Computed values

Ti₄C₃N (Pm-3m) / DFT-PBEsol / unit-cell volume (8 atoms) 77.90 Å³
germanium selenide (Pnma) / DFT (LDA) / unit-cell volume (24 atoms) 535.0 Å³
Ag2CuPbSe4 (I-4) / DFT (r2SCAN) / unit-cell volume 418.9 Å³ / number of formula units Z 2 / volume per atom 26.18 Å³
MgAuGa (P4/nmm) / DFT (r2SCAN) / unit-cell volume (6 atoms) 110.5 Å³